Simulation summary

crystal & symmetry & method & mean Bader charge on titanium atoms [e] & mean Bader charge on tungsten atoms [e] & mean Bader charge on nickel atoms [e] \\
\hline
TiWNi₁₄ & P4/mmm & r2SCAN meta-GGA & 1.47 & 0.82 & -0.16 \\